Simulation summary

With r²SCAN, we obtain for Ga₂BaGeS₆ (P1) (remark: signs depend on the cell's orientation) a piezoelectric stress constant (e31) of 0.10 C/m², a piezoelectric stress constant (e32) of 0.02 C/m², a piezoelectric stress constant (e33) of 0.42 C/m², a piezoelectric stress constant (e34) of 0.23 C/m², a piezoelectric stress constant (e35) of 0.04 C/m² and a piezoelectric stress constant (e36) of 0.17 C/m². Calculations on Al₃CuSe₅ (P1) with r²SCAN (remark: signs depend on the cell's orientation) yield a piezoelectric stress constant (e31) of -0.03 C/m², a piezoelectric stress constant (e32) of -0.05 C/m², a piezoelectric stress constant (e33) of -0.04 C/m², a piezoelectric stress constant (e34) of -0.01 C/m², a piezoelectric stress constant (e35) of 0.07 C/m² and a piezoelectric stress constant (e36) of -0.05 C/m².